DFT results

At the r²SCAN+rVV10 level, NaLiAl2Te4 (I-4) shows a unit cell volume of 508.2 Å³, a number of formula units Z of 2 and a volume per atom of 31.76 Å³. According to PET-OMat-S (machine-learned potential), Ca4Ir2Pt2C3N (Fmmm) has a unit cell volume of 844.6 Å³ and a number of formula units Z of 4. According to MACE-MPA-0 (machine-learned potential), BaCuO2 (Cmmm) has a cell volume V of 125.1 Å³ and a number of formula units Z of 2. At the r²SCAN level, Sc2PtCu2 (I4/mmm) shows a unit-cell volume (10 atoms) of 160.1 Å³.